Calculations on NaAgAlF6 (space group No. 102) with DFT-r2SCAN yield a volume of the conventional unit cell of 223.0 Å³, a number of atoms in the cell of 18 and a volume per atom of 12.39 Å³. With DFT-r2SCAN, we obtain for pyrite PtP2 a volume of the conventional unit cell (Z = 4) of 187.7 Å³. With GFN1-xTB (tight binding), we obtain for Sn2Ge7Si (space group No. 8) a volume of the conventional unit cell of 508.5 Å³ and a number of atoms in the cell of 20. Calculations on SrPdAg4 (space group No. 187) with SG4 yield a volume of the conventional unit cell of 121.3 Å³ and a number of formula units Z of 1. Calculations on PbGeSi10 (space group No. 8) with DFT-PBEsol yield a volume of the conventional unit cell of 515.8 Å³ and a number of formula units Z of 2. With DFT-HSE06, we obtain for Cd2SnPbSb4 (space group No. 82) a volume of the conventional unit cell of 571.0 Å³ and a number of atoms in the cell of 16. Calculations on PtRh (space group No. 59) with DFT-PBEsol yield a volume of the conventional unit cell of 57.04 Å³ and a number of atoms in the cell of 4. Calculations on ScAgPtZn (space group No. 216) with DFT (LDA) yield a volume of the conventional unit cell of 250.3 Å³ and a number of atoms in the cell of 16.